With DFT (r2SCAN), we obtain for a randomly mixed alloy of Bi2O2.833S0.167 in P2_1/c a mixing energy of 23.2 meV/atom, an interaction parameter of 0.737 eV per shared site, a density of 8.86 g/cm³ and a volume above Vegard's law of 2.1 %.
Calculations on a magnesium-on-copper substitution (MgCu) in HgCu2GeSeS3 in Cm with hybrid DFT (HSE06) (remark: further charges may be stable) yield a transition level above valence band (+1/0) of 0.94 eV and a transition level below conduction band (+1/0) of 0.00 eV.
Calculations on Si on B's site in dolomite-type BaTi(BO3)2 in R-3 (in the growth that favours it most) with r²SCAN with HSE06 band edges (remark: further charges may be stable; The perfect crystal gains by a distortion that a defect or a carrier set off in another calculation, so it is probably unstable at 0 K, and these numbers are for the undistorted form) yield a formation energy with Fermi level at valence band top (charge +1) of -2.03 eV, a formation energy with Fermi level at valence band top (charge 0) of 1.22 eV and a formation energy with Fermi level at valence band top (charge -1) of 6.29 eV.
Calculations on CaSrSbI in R3m with DFT (PBEsol) yield a bulk modulus of 26 GPa.
With DFT (r2SCAN), we obtain for Rh6ScSiAs3 in P-6m2 (remark: metallic, and in good metals electrons carry most of the heat) a bulk over shear modulus of 2.98, a longitudinal sound speed of 5.69 km/s, a transverse sound speed of 2.74 km/s, a mean sound speed of 3.08 km/s, a Debye temperature of 373 K and a minimum lattice thermal conductivity of 1.0 W/(m K).
Calculations on Al2BaSe4 in I4/m with r²SCAN with spin–orbit coupling yield a valence spin splitting of 0.00 meV, a valence spin splitting coefficient α of 0.00 eV Å, a conduction spin splitting of 0.00 meV and a conduction spin splitting coefficient α of 0.00 eV Å.
Calculations on a sheet of Hf3TiS8 with HISS yield an ionization energy of 7.29 eV.
With r²SCAN+rVV10, we obtain for SnIn4LaS8 in R3m a volume of 26.0 Å³/atom.
With DFT (r2SCAN), we obtain for CrMo2V2 in Cmcm a volume of 14.0 Å³/atom.
Calculations on a pair made of a phosphorus-on-carbon substitution and an oxygen-on-carbon substitution (PC–OC) in 4H-carborundum in P6_3mc with hybrid DFT (HSE06) yield a metastable transition level above valence band (+3/+2) of 1.42 eV, a metastable transition level below conduction band (+3/+2) of 1.72 eV, a metastable transition level above valence band (+2/+1) of 1.09 eV and a metastable transition level below conduction band (+2/+1) of 2.05 eV.
With DFT (r2SCAN), we obtain for Zn3Rh4Ta2 in C2/m a plasma frequency of 3.76 eV, a rms Fermi velocity of 4.72 ×10⁵ m/s, a resistivity times mean free path of 17.8 ×10⁻¹⁶ Ω m², a lowest plasma frequency of 2.75 eV, a highest plasma frequency of 4.83 eV and a resistivity times mean free path along best axis of 10.9 ×10⁻¹⁶ Ω m².
With r²SCAN with HSE06 band edges, we obtain for a sulfur-on-germanium antisite defect (SGe) in monoclinic copper germanium sulphide (remark: further charges may be stable) a unpaired electrons (charge 0) of 0.00 and a unpaired electrons (charge -1) of 1.